DFT results

Compound & Space group & Functional & Result \\
\hline
ScNiCuIn & F-43m & r2SCAN & minimum Ni–In interatomic distance 2.73 Å; minimum Sc–Cu interatomic distance 2.73 Å; minimum Sc–Ni interatomic distance 2.73 Å \\
EuMg2Al2N4 & Cm & r2SCAN & minimum Al–N interatomic distance 1.88 Å; minimum Mg–N interatomic distance 2.02 Å; minimum Eu–N interatomic distance 2.62 Å \\
Fe2CoRh8 & C2/m & r2SCAN & minimum Fe–Rh interatomic distance 2.61 Å; d_NN(Rh–Rh) 2.63 Å; minimum Co–Rh interatomic distance 2.64 Å \\
V4Mo3Pd & P4/mmm & r2SCAN & minimum V–Mo interatomic distance 2.62 Å; minimum V–Pd interatomic distance 2.67 Å \\
BiGa(SeO3)3 & P212121 & r2SCAN & minimum Se–O interatomic distance 1.69 Å; minimum Ga–O interatomic distance 1.94 Å; minimum Bi–O interatomic distance 2.21 Å \\
LiCrBr4 & P2/m & r2SCAN+U+rVV10 & minimum Cr–Br interatomic distance 2.50 Å; minimum Li–Br interatomic distance 2.65 Å \\
HfCoCuSn & F-43m & r2SCAN & minimum Co–Sn interatomic distance 2.71 Å; minimum Hf–Co interatomic distance 2.71 Å; minimum Hf–Cu interatomic distance 2.71 Å \\